Simulation summary

compound, space group, method, remark, M_tot [μB per formula unit]
PrRh2Ge2, I4/mmm, r2SCAN, 4f moments left out, 0.00